Simulation summary

1. monoclinic TaWMoS6 in #8, 2D sheet, 1-layer slab: r²SCAN+D3(BJ) energy of cleavage 0.48 J/m2